First-principles data

monoclinic Y6CoNiTe2 (Pm)
functional: HSE12s
volume of the conventional unit cell: 261.6 Å³
number of formula units Z: 1
volume per atom: 26.16 Å³